r2SCAN+rVV10 run on monoclinic La6BiP2Te3 (space group C2/m, no. 12) finished: imaginary part of the interband dielectric function at 3 eV = 7.7, imaginary part of the interband dielectric function at 5 eV = 8.8
r2SCAN run on orthorhombic Si2N3H (silicon nitride imide) (space group Cmc21, no. 36) finished: DOS effective mass m_d* of the conduction band = 0.46 m0, effective density of states in the conduction band at 300 K = 7.9e+18 cm^-3, energy offset of the second conduction band from the first = 0.36 eV, effective hole mass = 2.2 m0, effective hole mass for density of states calculations = 5.9 m0, effective density of states for holes at T = 300 K = 3.6e+20 cm^-3
the Bethe-Salpeter equation for an X-ray absorption spectrum (on r2SCAN's bands) run on monoclinic NOF3 (trifluoramine oxide) (space group P21/c, no. 14) finished: X-ray absorption cross section at the first maximum of the fluorine K edge from the Bethe–Salpeter equation = 4.46 Mb
PBEsol on HSE06 bands+SOC run on rhombohedral Al2PSb (space group R3m, no. 160), 4 GPa (remark: doubtful: the k-mesh, or the interpolation on it, may be too coarse) finished: μ_p at 300 K (isotropic average) = 736.1 cm²/Vs, hole mobility in the ab plane at 300 K = 1027 cm²/Vs, μ_h along c at 300 K = 153.6 cm²/Vs
PBE0 run on m-zirconia, (La_{Zr} + La_{Zr}) complex (remark: the host may rearrange around La_Zr–La_Zr(0)) finished: (0/2-) thermodynamic transition level above the valence band edge = 1.57 eV
r2SCAN run on monoclinic Nb3Te2 (space group P21/m, no. 11) finished: g(E_F) = 0.54 per eV per atom
r2SCAN run on rhombohedral Ag6SbAsS6 (space group R3, no. 146) finished: heat of formation = -0.19 eV atom⁻¹
PBEsol+SOC run on Pt3Te2 (space group R32) finished: Drude plasma energy = 3.5 eV, RMS Fermi speed = 0.54 ×10⁶ m/s, density of states at the Fermi level for both spins = 0.33 per eV per atom, λ_e-ph = 0.25, transport electron-phonon coupling constant = 0.25, phonon energy at which the cumulative transport electron-phonon coupling reaches half its total = 11 meV
r2SCAN+rVV10 run on RbLi2BrCl2 (space group Immm) finished: heat of formation = -2.11 eV atom⁻¹
r2SCAN run on monoclinic BaCm2Si2S8 (space group Cc, no. 9) finished: energy above the hull (EAH) = 0.0 meV per atom, E_coh = 4.95 eV atom⁻¹, volumetric mass density = 4.90 g/cm³, total moment μ_tot = 14 μB per formula unit, formation energy with SOC = -1.660 eV atom⁻¹
HSE06 run on monoclinic Rb2VSeS2 (space group C2/m, no. 12) finished: computed band-gap energy = 1.98 eV
PBEsol run on Hf2Ge (space group I4/mcm), -0.8% biaxial strain in the (110) plane finished: V/N = 18.6 A^3/atom
r2SCAN+rVV10 run on Cu2CdSiTe2Se2 (space group Fmm2) finished: heat of formation = -0.31 eV atom⁻¹
r2SCAN run on orthorhombic NbW2B4 (space group Immm, no. 71) finished: Fermi-level DOS projected onto Nb 4d orbitals (per eV per Nb atom) = 0.46, Fermi-level DOS projected onto W 5d orbitals (per eV per W atom) = 0.62, Fermi-level DOS projected onto B 2p orbitals (per eV per B atom) = 0.082
PBEsol run on rhombohedral Ga3AlAs3P (space group R3m, no. 160) finished: softest optical mode frequency at q = 0 (negative if unstable) = 51.87 cm^-1, Tr(κ_L)/3 at 300 K = 28.08 W/mK, lattice thermal conductivity κ_⊥ (normal to c) at 300 K = 31.92 W/mK, average lattice thermal conductivity of the isotopically pure crystal at 300 K = 28.58 W/mK
HSE06+SOC run on GaSb0.125As0.875/Ga0.4375Al0.5625As heterostructure (substrate: GaAs(001)) finished: electron barrier from the first layer into the second layer = 0.356 eV, hole barrier from the first layer into the second layer = 0.543 eV, computed bandgap of the first layer = 1.057 eV, computed bandgap of the second layer = 1.956 eV